Simulation summary

At the r²SCAN level, SiS₂ (P4₂/mnm) shows a unit cell volume (6 atoms) of 106.5 Å³. At the r²SCAN level, FeCo2Rh2 (P4/m) shows a cell volume of 126.2 Å³ and a number of formula units Z of 2. At the LAK level, Pd₂AuZn₃ (P4/mmm) shows a cell volume V of 93.59 Å³ and a number of atoms in the cell of 6. At the r2SCAN+SOC level, SnGe₄C₇ (P3m1) shows a volume of the conventional unit cell (Z = 1) of 139.9 Å³. According to MACE-MPA-0 (machine-learned potential), HfZr2NbS8 (C222) has a unit-cell volume (24 atoms) of 549.0 Å³. At the HSE06+D3 level, TePCl (P3m1) shows a unit cell volume of 73.79 Å³, a number of atoms in the cell of 3 and a volume per atom of 24.60 Å³. According to r²SCAN, Hf3FeCu (Fmmm) (remark: doubtful) has a cell volume V (40 atoms) of 708.6 Å³. According to WC, Zr₂AgNi (P4/mmm) has a unit cell volume (Z = 1) of 69.87 Å³. At the r²SCAN level, Ta₂AlC MAX phase (P6₃/mmc) shows a unit cell volume (Z = 2) of 114.1 Å³ and a volume per atom of 14.26 Å³. At the MACE-MPA-0 (machine-learned potential) level, KCaZrNbO₆ (F4̄3m) shows a volume of the unit cell (40 atoms) of 555.0 Å³ and a volume per atom of 13.87 Å³. At the r²SCAN level, KCu4S3 (P4/mmm) shows a unit cell volume (8 atoms) of 138.3 Å³. At the rVV10 level, C₄Cl₃CoO₄Si (R3) shows a unit cell volume (hexagonal axes, Z = 3) of 730.1 Å³ and a volume per atom of 18.72 Å³.